r²SCAN predicts that RhTi2S4 [C2/m] has a compression modulus of 109 GPa.